{"formula": "strontium nickel oxide (SrNi4O8)", "sg": "R-3m, #166", "case": "start: r²SCAN", "xc": "G₀W₀@r2SCAN", "energy separation between spin-up and spin-down conduction band edges from one-shot GW on r2SCAN [eV]": 0.00, "exchange splitting of the valence band maximum from G₀W₀ on top of r²SCAN [eV]": 0.00}